DFT results

Pd2Te3 (R-3c) / r2SCAN+rVV10 / Pd 4d contribution to N(E_F) in states per eV per Pd atom: 0.31 / Te 5s contribution to N(E_F) in states per eV per Te atom: 0.039 / Te 5p contribution to N(E_F) in states per eV per Te atom: 0.53
Fe2O(NO3)4 (Fdd2) / r2SCAN+U+rVV10 / V/N: 12.3 Å³ per atom
PtSe (P42/mmc), at 600 K / r2SCAN / a-axis lattice thermal conductivity: 18 W m⁻¹ K⁻¹ / lattice thermal conductivity κ_l in the b direction: 18 W m⁻¹ K⁻¹ / c-axis phonon thermal conductivity k_ph: 16 W m⁻¹ K⁻¹
CaRh2Ga2 (P4/mbm) / r2SCAN / dip position in the reflection spectrum: 460 nm / R at the reflectance dip: 41 %
Hf2PdCu (P4/mmm) / r2SCAN / Pd NQCC (absolute value): 72.5 MHz / highest pure quadrupole resonance frequency of palladium: 21.8 MHz / principal EFG component V_zz at the Cu site: 2.44 ×10²¹ V/m² / Cu quadrupolar asymmetry parameter η_Q: 0.00 / Cu NQCC (absolute value): 13.0 MHz / highest pure quadrupole resonance frequency of copper: 6.49 MHz
HoNiBi (F-43m) / HSE06 / electronic contribution to the dielectric constant: 17.7 / refractive index (RI): 4.21 / refractive index anisotropy (Δn): 0.000 / optical reflectivity at photon energies below E_g: 0.380 / electronic polarizability α_e: 13.3 Å³ per formula unit
HgReO4 (P21/c) / r2SCAN+rVV10 / intralayer electron effective mass: 2.6 m_e / m*_DOS (electrons): 4.7 m_e / effective density of states for electrons at T = 300 K: 2.6e+20 cm^-3 / energy distance from the lowest conduction band to the next: 0.00 eV / effective mass (holes): 3.2 m_e / intralayer hole effective mass: 2.8 m_e
C10H8Cl2AuI2N2 (P-1) / rVV10 (remark: doubtful: a missing or small moment may come from starting with too little spin, or none) / DOS within ~0.4 eV of E_F: 0.110 states/eV per atom